Fe2CdSi [P4/mmm]
functional: MACE-MPA-0 (machine-learned potential)
unit cell volume (4 atoms): 55.07 Å³
volume per atom: 13.77 Å³